DFT results

tetragonal HfThI8 [I-4m2] / DFT-r2SCAN / minimum optical phonon frequency ω_min at the Γ point (imaginary modes negative): 13.10 1/cm
ZrW2O8 [P-3m1] / r2SCAN+rVV10 / cohesive energy with SOC: 6.71 eV atom⁻¹
monoclinic Y7ScO12 [C2/c] / DFT-HSE06 / computed direct gap Eg^dir: 5.54 eV / computed band gap including spin-orbit coupling: 5.54 eV
Sr2IrO4 [I4/mmm] / DFT-r2SCAN (remark: metallic, and in good metals electrons carry most of the heat) / K/μ: 2.19 / longitudinal wave speed cL: 5.70 km/s / S-wave velocity VS: 3.04 km/s / average sound velocity: 3.39 km/s / Debye temp.: 421 K / minimum lattice thermal conductivity: 1.1 W/(m K)
tetragonal LaPtInGa2 [P4/nmm] / HSEsol / mean density of states in a window of roughly ±0.4 eV centred on EF: 0.359 states/eV per atom
tetragonal Cr2CoNi9 [P4/mmm] / DFT-r2SCAN / Cr 3d contribution to N(EF) in states per eV per Cr atom: 1.53 / Co 3d contribution to N(EF) in states per eV per Co atom: 1.79 / Ni 3d contribution to N(EF) in states per eV per Ni atom: 1.00
Ta(110)/LaVO4(010) interface / r2SCAN+rVV10 with HSE06 band edges (remark: this method failed a lab check: a barrier's change between two metals on one substrate) / Schottky barrier Φn: 0.641 eV / Schottky barrier Φp: 4.48 eV
CuGeON [Pmc21] / DFT-r2SCAN / per cent change in a-axis length for a unit-cell volume change of 1 per cent: 0.22 / axial strain εb (%) at a volume strain of 1%: 0.16 / Δc/c (%) per 1% ΔV/V: 0.62
Ba2Nb2O7 [Cmc21], interstitial H / DFT-HSE06 / ε(1+/0) − Ev: 3.60 eV / Ec − ε(1+/0): 0.65 eV
CuInSnS4 [Imma] / DFT-r2SCAN / Froehlich coupling parameter of the electron polaron: 0.427 / e⁻ polaron binding energy: 14 meV / polaron-renormalized electron effective mass: 0.29 m_e / mean longitudinal optical phonon energy: 33 meV
monoclinic ZnN6 [C2], chlorine atom occupying a zinc lattice site, with 12.5% chlorine / DFT-r2SCAN / lattice constant a: 11.20 Å / lattice constant b: 5.682 Å / c-axis length: 7.261 Å / ΔV_atom/V_atom: 3.055 %
monoclinic Lu2Ti2O7 [C2/m] / HSE06+BSE (remark: doubtful) / EB of the lowest-lying direct exciton: 1.094 eV / excitation energy of the lowest-lying bright excitonic state: 4.562 eV / real part of the complex refractive index at 589 nm with excitonic effects: 2.084
Ga3PAsSb [P3m1], on the lattice of In3PAsSb / DFT-r2SCAN / minimum optical phonon frequency ω_min at the Γ point (imaginary modes negative): 35.52 1/cm
orthorhombic PtSb2 [Pnnm] / DFT-r2SCAN / g(EF): 0.17 per eV per atom
Li4GeO4 [Cmcm], Li on Ge's site / r2SCAN with HSE06 band edges / ε(2-/3-) − Ev: 4.92 eV / Ec − ε(2-/3-): 1.27 eV
monoclinic Na3HfV2Se6 [C2/m] / DFT-r2SCAN / absolute value of the nuclear quadrupole coupling constant of vanadium: 5.73 MHz / highest ν_NQR(V): 1.18 MHz
I4/mmm In(001) on I-43d Bi4Ge3O12(100) / r2SCAN+rVV10 (remark: this method failed a lab check: work of separation) / ideal work of separation: 1.02 J/m^2
monoclinic LiNb3O8 [P21/c], n-type carriers / r2SCAN + spin-orbit coupling (remark: The electrons are so heavy that they may hop rather than move in bands, which the calculation assumes) / S (300 K, doping 1e+18 cm⁻³): -690 uV/K / S (300 K, doping 1e+19 cm⁻³): -492 uV/K / S (300 K, doping 1e+20 cm⁻³): -296 uV/K / S (300 K, doping 1e+21 cm⁻³): -113 uV/K
orthorhombic ZnMoTeO6 [P21212], oxygen-site vacancy, 4c site (0.15, 0.28, 0.57) / r2SCAN+rVV10 with HSE06 band edges / zero-phonon line for hole capture in charge state -2: 2.96 eV / reorganisation energy λ for hole capture by a centre of charge -2: 1.17 eV / luminescence peak if a centre of charge -2 captures a hole radiatively: 1.80 eV / PL FWHM (300 K, hole capture, initial charge -2): 0.64 eV
Sc2MgPt4Zn [R-3m] / DFT-r2SCAN / volume-specific absorption cross-section σ_abs/V of a small sphere in H₂O (400–700 nm): 32 μm²/μm³ / volume-specific absorption cross-section σ_abs/V of a small sphere in H₂O (700–1350 nm): 2.5 μm²/μm³
tetragonal Sr2RhPt3In4 [P-4m2] / DFT-r2SCAN (remark: metallic, and in good metals electrons carry most of the heat) / K/μ: 5.01 / longitudinal wave speed cL: 3.46 km/s / S-wave velocity VS: 1.37 km/s / average sound velocity: 1.56 km/s / Debye temp.: 163 K / minimum lattice thermal conductivity: 0.43 W/(m K)
orthorhombic BaNiNp2S4 [Cmcm] / DFT-r2SCAN / occupied Np 5f band centre relative to EF: -0.93 eV / n(S 3p) per atom summed over filled states: 4.7 / occupied S 3p band centre relative to EF: -4.34 eV
orthorhombic SnSbO2Cl [Cmcm] / DFT-PBEsol / theoretical density: 5.839 g/cm³ / mean distance to the closest neighbouring atom: 2.384 Å / lattice constant a: 5.469 Å / lattice constant b: 11.85 Å / c-axis length: 5.403 Å / mean separation ⟨d⟩ between tin and its 4 closest neighbors: 2.384 Å
trigonal ordered Ba0.5Sr0.5AgP [P-3m1], n-type carriers / HSE06 + spin-orbit coupling / S (900 K, doping 1e+18 cm⁻³): 74 uV/K / S (900 K, doping 1e+19 cm⁻³): -459 uV/K / S (900 K, doping 1e+20 cm⁻³): -329 uV/K / S (900 K, doping 1e+21 cm⁻³): -138 uV/K